First-principles data

HISS predicts that Ir6FeW in P4/mmm, #123 has a magnetic moment of 0.00 μB/formula unit. r²SCAN predicts that Cu3Au-type Ir3Ta has a total magnetic moment of 0.00 μB/formula unit. r²SCAN+U+rVV10 predicts that Ti2K3Br9 in P21, #4 has a total magnetic moment of 0.00 μB/formula unit. PBE+U predicts that NiNaKF4 in P4/mmm, #123 has a net moment per formula unit of 0.00 μB. r²SCAN gives Mn2AlZn in P4/mmm (remark: other calculations of this phase find no net moment) a magnetic moment per formula unit of 5.91 μB. r²SCAN+rVV10+SOC predicts that Ti3VS4Te4 in P3m1, #156 (remark: another spin order may be lower) has a net moment of 1.23 μB/formula unit. r²SCAN+rVV10 predicts that AgKSe in P4/nmm, #129 has a magnetic moment of 0.00 μB per formula unit. r²SCAN predicts that AgF2 in Pna21, #33 has a total spin moment of 0.00 μB/formula unit. r²SCAN predicts that MoZnN2 in P63mc, #186 has a magnetic moment of 0.00 μB/formula unit. r²SCAN predicts that SnZnMn in P4/nmm, #129 has a total spin moment of 0.00 μB/formula unit. r²SCAN gives NaSiB3 in R-3m, #166 a magnetic moment of 0.00 μB per formula unit. SCAN predicts that CoGaNb6 in Pm-3, #200 (remark: other calculations of this phase find no net moment) has a net magnetic moment of 1.24 μB/formula unit. HISS gives Nd2PtCu in Amm2 (remark: another spin order may be lower) a total spin moment per formula unit of 6.87 μB. r²SCAN+U gives CuBiO2 in C2/c, #15 a magnetic moment of 0.00 μB/formula unit. r²SCAN+rVV10 gives Na4Si3B3O12Cl in P-43n, #218 a total magnetic moment of 0.00 μB/formula unit. LAK predicts that Pt9CrSc2 in P4/mmm, #123 (remark: another spin order may be lower) has a net magnetic moment of 3.31 μB per formula unit. r²SCAN+rVV10 predicts that GdAuTe2 in P3m1 has a total spin moment of 0.00 μB per formula unit. PBEsol predicts that IrPdCoFe3 in P3m1, #156 (remark: another spin order may be lower) has a net moment per formula unit of 10.16 μB. PBEsol predicts that Tl6Co5Mn in Cmmm, #65 (remark: another spin order may be lower) has a M_tot of 7.52 μB per formula unit. r²SCAN predicts that Rb3Nd3SeS5 in P63 (remark: 4f moments left out) has a magnetic moment per formula unit of 0.00 μB. HSE06 gives LiLuC2N4 in C2/m, #12 a magnetic moment of 0.00 μB/formula unit. PBEsol predicts that VTlS2O8 in C2/m, #12 (remark: other calculations of this phase find no net moment) has a net magnetic moment of 2.00 μB/formula unit. r²SCAN+U predicts that CaCo3P4O14 in P21/c, #14 has a net moment of 0.00 μB/formula unit. r²SCAN predicts that HfNi14Ga in P4/mmm has a total magnetic moment per formula unit of 7.29 μ_B.